First-principles data

- MoSnTe4 (P3m1, #156): rev-vdW-DF2 unit cell volume 170.3 Å³, number of atoms in the cell 6
- KLiMnS2 (I-4m2): r2SCAN conventional cell volume (Z = 2) 213.0 Å³
- MnMoO3(SeO3)·H2O (P-1, #2): r²SCAN+U conventional cell volume (24 atoms) 285.4 Å³
- Ge4PtV2 (R-3m, #166): r2SCAN volume of the conventional unit cell (hexagonal axes) 358.6 Å³, number of atoms in the cell 21